tin sulfide SnS [Cmc2$_1$]
functional: rev-vdW-DF2
volume of the conventional unit cell: 197.4 Å³
number of atoms in the cell: 8

Si$_7$Ge [P$\bar{4}$3m]
functional: r2SCAN
volume of the conventional unit cell: 163.4 Å³
number of formula units Z: 1
volume per atom: 20.43 Å³

alpha-CsCl [Pm-3m]
functional: PBEsol
volume of the conventional unit cell: 67.06 Å³
number of atoms in the cell: 2

CdI2-type CoBr$_2$
functional: PBE0
volume of the conventional unit cell (3 atoms): 85.68 Å³

PbCd$_4$Te$_2$Se$_3$ [Cm]
functional: r2SCAN
volume of the conventional unit cell: 654.6 Å³
number of formula units Z: 2

Bi$_2$Si$_3$As$_2$O$_{12}$ [I2$_1$3]
functional: r2SCAN
volume of the conventional unit cell: 1081 Å³
number of atoms in the cell: 76
volume per atom: 14.22 Å³

TlTaS3 [Pnma]
functional: PBEsol
volume of the conventional unit cell: 448.0 Å³
number of formula units Z: 4

LiGaSeS [I2$_1$2$_1$2$_1$]
functional: r2SCAN
volume of the conventional unit cell (16 atoms): 345.2 Å³
volume per atom: 21.57 Å³